First-principles data

Task: estimate the r2SCAN+rVV10 result for P63/mmc V2AlC(0001) on P41212 TeO2(101).
Answer: shortest distance across the interface 1.92 Å and potential step due to the interface dipole 0.63 eV